crystal	space group	theory	result
Ta2H3	Fdd2	DFT (r2SCAN)	conventional cell volume (40 atoms) 345.2 Å³
FeB-type TiSi	Pnma	SevenNet-0 (machine-learned potential)	volume of the conventional unit cell 119.6 Å³; number of formula units Z 4; volume per atom 14.95 Å³
LaSbO4	C2/c, monoclinic	DFT (r2SCAN)	cell volume (Z = 4) 335.2 Å³; volume per atom 13.96 Å³
Al2Ru12Ge	I4/m, tetragonal	DFT (PBEsol)	unit cell volume 405.0 Å³; number of atoms in the cell 30; volume per atom 13.50 Å³
Ta2PdSe5	Cmcm, orthorhombic	PBE+D3(BJ)	cell volume (Z = 4) 707.0 Å³
Cs2Rb6K6Si4Te3F24	R-3m	DFT (r2SCAN)	cell volume V (hexagonal axes) 3070 Å³; number of formula units Z 3; volume per atom 22.74 Å³
ZrCu2K2S4	C2/m, monoclinic	r2SCAN+rVV10	unit cell volume (18 atoms) 366.5 Å³
Ti3MoCo8	R3m	SevenNet-l3i5 (machine-learned potential)	cell volume V (hexagonal axes, Z = 3) 439.7 Å³; volume per atom 12.21 Å³
TiZrC2	Pmmn, orthorhombic	DFT (PBEsol)	unit-cell volume 90.80 Å³; number of formula units Z 2; volume per atom 11.35 Å³
AuRbS2	Pmmm, orthorhombic	DFT (LDA)	conventional cell volume 103.4 Å³; number of formula units Z 1
Cu2SrGe2	I4/mmm, tetragonal	DFT (LDA)	cell volume (10 atoms) 174.6 Å³
trirutile ZnSb2O6	-	DFT (PBE)	unit cell volume (Z = 2) 212.8 Å³